Ca₂Mg₂AsSe₂Cl (Imm2, #44) by DFT (r2SCAN) → volume of the unit cell (16 atoms) 377.7 Å³, volume per atom 23.60 Å³
Hf2RuRh (Fm-3m) by DFT (r2SCAN) → unit cell volume (Z = 4) 270.6 Å³
LaNiGa₃ (I4mm, #107) by DFT (r2SCAN) → unit cell volume 187.4 Å³, number of atoms in the cell 10
Ba₁₀Ni₅O₁₇ (C2/m, #12) by DFT (r2SCAN) → cell volume 1029 Å³, number of atoms in the cell 64, volume per atom 16.08 Å³